Calculated properties

According to r²SCAN, tetragonal PrRh2Si2 in I4/mmm has an absorption of a small sphere in water (400 to 700 nm) of 20 μm²/μm³ and an absorption of a small sphere in water (700 to 1350 nm) of 5.6 μm²/μm³.